## KAgRuCl6 (P312)
HLE17 results
net spin moment: 0.2 μ_B/atom

## ScMgIn2 (P4/mmm)
DFT (r2SCAN) results
V/N: 22 A^3/atom

## Ir(HF₂)F₄ (C2/m, monoclinic)
r²SCAN+rVV10 results
E_coh (SOC): 3.45 eV atom⁻¹

## La₃Rh (Pnma, orthorhombic)
DFT (r2SCAN) results
elastic stiffness C11: 72.2 GPa
elastic stiffness C12: 20.4 GPa
elastic stiffness C13: 29.0 GPa
elastic stiffness C22: 50.1 GPa
elastic stiffness C23: 24.1 GPa
elastic stiffness C33: 49.8 GPa

## Ba₃SrBi₂S (Immm, orthorhombic)
r²SCAN+rVV10 results
elastic stiffness C44: 11.7 GPa
elastic stiffness C55: 10.7 GPa
elastic stiffness C66: 12.9 GPa

## Ra₂Si₅N₈ (Pmn2₁, orthorhombic)
DFT (r2SCAN) results
mean Bader effective charge Q_B of Ra: 1.51 e
mean Bader effective charge Q_B of Si: 3.16 e
mean Bader effective charge Q_B of N: -2.36 e

## Mg₂GeSn₃O₆ (Cm, monoclinic)
hybrid DFT (HSE06) results
calculated lowest direct bandgap: 2.473 eV

## Sn₄(C₂O₄)(PO₄)₂ (P2₁/c, monoclinic)
DFT (r2SCAN) results
ΔE_hull: 112 meV per atom
E_coh per atom: 5.19 eV atom⁻¹
ρ_calc: 4.04 g cm⁻³
formation energy with SOC: -1.724 eV atom⁻¹